IrNb<sub>2</sub>V in P4<sub>2</sub>/mmc, No. 131
functional: DFT (r2SCAN)
states at the Fermi level: 0.68 per eV per atom

Ag<sub>5</sub>Al in P2/m, No. 10
functional: DFT (r2SCAN)
states at the Fermi level: 0.26 per eV per atom

Sr2NiCuAl4 in Amm2
functional: DFT (r2SCAN)
states at the Fermi level: 0.46 per eV per atom

AlLa<sub>2</sub>Sn in P2<sub>1</sub>/m, No. 11
functional: DFT (r2SCAN)
states at the Fermi level: 0.44 per eV per atom

Mo<sub>3</sub>NPdPt in P2<sub>1</sub>3, No. 198
functional: DFT (r2SCAN)
states at the Fermi level: 0.23 per eV per atom

Cr<sub>4</sub>Si<sub>7</sub>Ti<sub>4</sub> in I4/mmm, No. 139
functional: DFT (r2SCAN)
states at the Fermi level: 0.56 per eV per atom

Co<sub>5</sub>Ni<sub>6</sub>Rh in Cmmm, No. 65
functional: DFT (r2SCAN)
states at the Fermi level: 0.68 per eV per atom

HfNbTa<sub>2</sub> in Immm, No. 71
functional: DFT (r2SCAN)
states at the Fermi level: 1.40 per eV per atom

Al<sub>3</sub>PdZr<sub>2</sub> in P6<sub>3</sub>/mmc, No. 194
functional: DFT (r2SCAN)
states at the Fermi level: 0.50 per eV per atom

Sc2GaAl3 in Fmmm
functional: DFT (r2SCAN)
states at the Fermi level: 0.35 per eV per atom

AlAu<sub>2</sub> in Pnma, No. 62
functional: DFT (r2SCAN)
states at the Fermi level: 0.21 per eV per atom

Ba<sub>6</sub>I<sub>5</sub>Sb in C2/m, No. 12
functional: r2SCAN+rVV10
states at the Fermi level: 0.53 per eV per atom